Computed values

Formula & Symmetry & Case & Theory & Result \\
\hline
perovskite Ti$_{3}$AlC & - & - & HSEsol & lowest optical phonon frequency at Γ (imaginary shown as negative) 222.4 cm^-1 \\
Zn₄SSeTe₂ & I4̄2m, no. 121 & - & Stillinger-Weber (force field) & lowest optical phonon frequency at Γ (imaginary shown as negative) 104.0 cm^-1 \\
Rb$_{2}$AuCl & R-3m & - & GAM & lowest optical phonon frequency at Γ (imaginary shown as negative) 50.17 cm^-1; ⟨ε$_{∞}$⟩ 2.947; direction-averaged n(0) 1.717; birefringence (n$_{e}$ − n$_{o}$) -0.072 \\
Mn3FeNi2 & P4/mmm & +3% biaxial strain in the (110) plane & SevenNet-l3i5 (machine-learned potential) & lowest optical phonon frequency at Γ (imaginary shown as negative) 108.5 cm^-1 \\